| Compound | Space group | Case | Functional | Result |
|---|---|---|---|---|
| tetragonal zinc beryllium sulfide (Zn3BeS4) | I-42m | temperature: 300 | r²SCAN+rVV10 | lattice thermal conductivity along c at 300 K by the Boltzmann equation in r2SCAN 19.73 W/(m K) |
| orthorhombic Zn3Te2Se | Imm2 | temperature: 300 | r²SCAN | lattice thermal conductivity along c at 300 K by the Boltzmann equation in r2SCAN 11.24 W/(m K); rise in the lattice thermal conductivity in r2SCAN at 300 K with one isotope of each element 4.0 % |
| Al3SnGeSb3 | R3m | temperature: 300 | r²SCAN+rVV10 | lattice thermal conductivity along c at 300 K by the Boltzmann equation in r2SCAN 25.67 W/(m K) |
| rhombohedral PbHf(BO3)2 | R-3 | temperature: 300 | r²SCAN | lattice thermal conductivity along c at 300 K by the Boltzmann equation in r2SCAN 1.89 W/(m K) |
| ScSbTe3 | P3m1 | temperature: 300 | r²SCAN+rVV10 | lattice thermal conductivity along c at 300 K by the Boltzmann equation in r2SCAN 0.74 W/(m K) |
| In2AsP | P3m1 | temperature: 300 | r²SCAN+rVV10 | lattice thermal conductivity along c at 300 K by the Boltzmann equation in r2SCAN 33.36 W/(m K) |
| orthorhombic NaAg3Si2O6 | Pca21 | temperature: 300 | r²SCAN+rVV10 | lattice thermal conductivity along c at 300 K by the Boltzmann equation in r2SCAN 0.97 W/(m K) |
| tetragonal tantalum borate (TaBO4) | I41/amd | temperature: 300, grain: 20 | r²SCAN | lattice thermal conductivity along c at 300 K by the Boltzmann equation in r2SCAN 51.93 W/(m K) |
| tetragonal TiGe2O6 | P42/mnm | temperature: 300 | r²SCAN | lattice thermal conductivity along c at 300 K by the Boltzmann equation in r2SCAN 20.24 W/(m K) |